| crystal | space group | system | functional | remark | result | lab value |
|---|---|---|---|---|---|---|
| Sr$_4$Mg$_3$F$_{14}$ | P$\bar{6}$2m | electron carriers | HSE06+SOC | - | thermopower at 900 K for a doping level of 1e+18 cm⁻³ -554 μV/K; thermopower at 900 K for a doping level of 1e+19 cm⁻³ -357 μV/K; thermopower at 900 K for a doping level of 1e+20 cm⁻³ -172 μV/K | - |
| RbSnH | P2$_1$/m | - | r2SCAN+rVV10 | - | calculated electronic band gap 0.8 eV | - |
| Ga$_2$PAs | P4/mmm | keeping the In$_2$PAs lattice | HSE | - | calculated electronic band gap 0.0 eV | unstrained GaP0.5As0.5 (alloy, F-43m): band gap 2.05 eV |
| stannite-type CuZn$_2$GaS$_4$ | - | holes | HSE06+SOC | - | largest ratio of power factor to scattering time at 300 K 18 ×10¹⁰ W/(m K² s); largest ratio of power factor to scattering time at 600 K 48 ×10¹⁰ W/(m K² s); largest ratio of power factor to scattering time at 900 K 73 ×10¹⁰ W/(m K² s) | - |
| LuBr3 | C2/m | - | r2SCAN+rVV10 | - | conduction-band effective mass along b 0.68 m₀; electron m* at 11° relative to [101] 0.89 m₀; electron m* at 12° relative to [10$\bar{1}$] 1.7 m₀ | - |
| Gd$_3$Y$_5$O$_{12}$ | P1 | - | r²SCAN | the magnetic order is undecided | highest magnetic moment on any atom 6.85 μB; saturation magnetic polarisation J$_s$ 0.27 T; FM stabilisation energy against the most favourable competing order -2 meV per magnetic atom | - |
| La5InS8 | I-4 | at 600 K | r²SCAN | - | κ$_{ph}$ 0.71 W/m·K; lattice thermal conductivity without isotope scattering 0.71 W/m·K; lattice contribution to the thermal conductivity with 100 nm grains 0.65 W/m·K; lattice contribution to the thermal diffusivity 0.43 mm²/s; isochoric heat capacity per unit volume 1.67 MJ/(m³ K); heat-capacity-weighted anharmonic linewidth-to-frequency ratio in percent 7.5 | - |
| CeSi$_2$P$_6$ | Cmc2$_1$ | - | r²SCAN | - | E_above_hull 0.0 meV per atom; cohesive energy per atom 4.27 eV per atom; density ρ 3.41 g cm⁻³ | - |
| LuV$_2$O$_6$ | P$\bar{1}$ | - | HSE | - | max abs(m) in V atomic spheres 0.72 μB | - |
| Cr$_3$Pt$_{12}$Al | P4/mmm | - | r²SCAN | - | V/N 15 A^3/atom | - |
| BaGaSi | P$\bar{6}$m2 | - | r²SCAN | - | G-modulus 43.6 GPa; E 103 GPa; Poisson's coefficient ν 0.18; density ρ 4.87 g cm⁻³; modulus of hydrostatic compression 53.4 GPa; universal anisotropy index (5G_V/G$_R$ + K$_V$/K$_R$ − 6) 0.09 | - |
| MgTiRhZn | P4mm | - | r²SCAN | - | N(E$_F$) 0.54 per eV per atom | - |